First-principles data

- NiPtIr4 (Pm): DFT (r2SCAN) (remark: another spin order may be lower) total spin moment 2.22 μB/formula unit
- Mn3BN (Cmcm): DFT (r2SCAN) total spin moment 0.00 μB/formula unit
- AlIrFeTa (F-43m): revTPSS (remark: other calculations of this phase find no net moment) total spin moment 0.99 μB/formula unit
- ZnCa2P2 (Cmc21): LAK total spin moment 0.00 μB/formula unit